First-principles data

Compound; Symmetry; Theory; Result
monoclinic BiTaBr₂F₆; C2; HSE06 with spin-orbit coupling; "HSE06 spin splitting at the conduction band minimum 780 meV; bandgap calculated using HSE06 with SOC 3.19 eV; HSE06 spin splitting at the valence band maximum 138 meV; direct–fundamental bandgap difference ΔEg in HSE06 with SOC 0.01 eV; ΔE_valley (VBM, HSE06) 138 meV"
tetragonal RbZn₄AsP₂; P4/mmm; HSE06 with spin-orbit coupling; "HSE06 spin splitting at the conduction band minimum 0.000 meV; bandgap calculated using HSE06 with SOC 0.91 eV; HSE06 spin splitting at the valence band maximum 0.000 meV; spin-orbit split-off energy ΔSO (HSE06) 0.164 eV; CBM Rashba splitting coefficient calculated with HSE06 0.00 eV Å; VBM Rashba splitting coefficient calculated with HSE06 0.00 eV Å"